r2SCAN+rVV10 gives Ba12Pt2Bi5 (C2/m) a net spin moment of 0.05 μ_B/atom.

r2SCAN gives CoPd4In3 (P2/m) (+1.6% equibiaxial strain in (001), other strain components zero) a net spin moment of 0.00 μ_B/atom.

r2SCAN gives KPtO3 (R-3) a net spin moment of 0.20 μ_B/atom.

r2SCAN+rVV10 predicts that NiAuTe4 (P2/m) has a net spin moment of 0.06 μ_B/atom.

r2SCAN+rVV10 gives YbOBr (P4/nmm) a net spin moment of 0.33 μ_B/atom.

HSE06+D3 gives ordered HfSe1.5S1.5 (Pm) a net spin moment of 0.00 μ_B/atom.

r2SCAN gives MgFe4P12 (Im-3) a net spin moment of 0.09 μ_B/atom.

r2SCAN+rVV10 gives KCu2VBr8 (P-1) a net spin moment of 0.00 μ_B/atom.

r2SCAN gives CoPd2Pt2 (I4/mmm) a net spin moment of 0.67 μ_B/atom.

r2SCAN gives NaLiZnTe2 (P3m1) a net spin moment of 0.00 μ_B/atom.

r2SCAN gives MnTi2Se2S2 (C2/m) a net spin moment of 0.43 μ_B/atom.

r2SCAN predicts that V2Fe2Co2GeSi (P-4m2) has a net spin moment of 0.50 μ_B/atom.

r2SCAN+U+rVV10 gives RbFe2AuCl8 (P-1) a net spin moment of 0.00 μ_B/atom.

r2SCAN+rVV10 predicts that PbIn2NpCl8 (P2/m) has a net spin moment of 0.25 μ_B/atom.

r2SCAN gives ScPd2In2 (P-3m1) a net spin moment of 0.00 μ_B/atom.

r2SCAN predicts that La2WN3 (Immm) has a net spin moment of 0.00 μ_B/atom.

PBEsol gives TaCo4Cu (F-43m) (+4.5% biaxial strain in the (001) plane, other dimensions held) (remark: doubtful) a net spin moment of 0.58 μ_B/atom.

r2SCAN gives RhPd2Pt2 (R-3m) a net spin moment of 0.53 μ_B/atom.

r2SCAN gives Tl4CdPu3O12 (Im-3m) a net spin moment of 0.30 μ_B/atom.

r2SCAN+U+rVV10 predicts that CuFe(CO3)2 (P-1) has a net spin moment of 0.00 μ_B/atom.

r2SCAN+U gives KVCl2F2 (Cmmm) a net spin moment of 0.00 μ_B/atom.

r2SCAN gives CaCeH5 (I41md) a net spin moment of 0.14 μ_B/atom.

r2SCAN+rVV10 predicts that Sc2Te3 (P6_3/mcm) has a net spin moment of 0.00 μ_B/atom.

r2SCAN+U predicts that FeAlO3 (Pna2_1) has a net spin moment of 0.00 μ_B/atom. Experiment gives it a saturation moment per atom of 0.08 μB (orthorhombic, powder, approximate, spontaneous magnetization per Fe).